{"formula": "Cu2ZnSnS4", "sg": "I-4", "xc": "r²SCAN", "cell volume V (16 atoms) [Å³]": 317.3}
{"formula": "RbHg", "sg": "P-1, No. 2", "xc": "HSE06", "cell volume V (8 atoms) [Å³]": 366.1}